DFT results

| compound | space group | functional | m_e* (∥ ab) [m0] | effective electron mass in the c direction [m0] |
|---|---|---|---|---|
| trigonal Re2CoO8 | P-3m1 | r2SCAN+U+rVV10 | 4.7 | 19 |